Simulation summary

r2SCAN predicts that FeNi in Pmmn has a Fe 3d electron count per atom (filled states) of 6.7, a centre of gravity of the occupied Fe 3d states with respect to the Fermi energy of -3.00 eV, a Ni 3d electron count per atom (filled states) of 8.8 and a centre of gravity of the occupied Ni 3d states with respect to the Fermi energy of -2.30 eV. r2SCAN with HSE06 band edges predicts that a substitutional Mg impurity at the Ga site in GaLa3O6 in Cmc21 has a 300 K emission peak width (FWHM) for capture of a CBM electron by the 0 charge state of 0.65 eV. r2SCAN+rVV10 gives La3BiTe2 in P-3m1 a calculated electronic band gap Eg with SOC included of 0.00 eV. r2SCAN gives TiTe in P63/mmc a modulus of the Ti atomic spin moment with SO coupling of 1.34 μB. r2SCAN predicts that Cu5YBa2S6 in C2/m has a root-mean-square displacement of Ba along one axis at 298 K of 0.100 angstrom, a root-mean-square displacement of Y along one axis at 298 K of 0.083 angstrom, a root-mean-square displacement of Cu along one axis at 298 K of 0.124 angstrom and a root-mean-square displacement of S along one axis at 298 K of 0.093 angstrom. r2SCAN+rVV10 with HSE06 band edges predicts that the 2D heterostructure Mo0.5W0.5Te2/ZrNCl has a conduction band offset ΔEc (positive if lower in ZrNCl) of 0.959 eV. MGGAC gives C10H8N2S2 in P21/c a calculated direct gap Eg,dir of 3.574 eV. RPBE predicts that Ca3Rh4Ga4 in I-43m (compare: mixture) has an Eg (RPBE) of 0.00 eV.